Task: estimate the r2SCAN+rVV10 result for a-H12Si88 (ρ = 2.099 g/cm³) (remark: a learned potential made the glass).
Answer: calculated pressure -0.6 GPa

Task: estimate the r2SCAN+rVV10 result for a-C13H20Si67 (ρ = 2.402 g/cm³) (remark: a learned potential made the glass; the alloy has partly unmixed).
Answer: calculated pressure 3.9 GPa

Task: estimate the r2SCAN+rVV10 result for an amorphous solid of 5.0% H, 53.5% N, 41.5% Si by atoms, at 2.8 g/cm³ (remark: a learned potential made the glass).
Answer: calculated pressure -6.6 GPa

Task: estimate the r2SCAN+rVV10 result for a-B18C5H40Si37 (ρ = 2.195 g/cm³) (remark: a learned potential made the glass; the alloy has partly unmixed).
Answer: calculated pressure 8.4 GPa

Task: estimate the r2SCAN+rVV10 result for amorphous Si57H35C8 at 2.213 g/cm³ (remark: a learned potential made the glass; the alloy has partly unmixed).
Answer: calculated pressure 6.5 GPa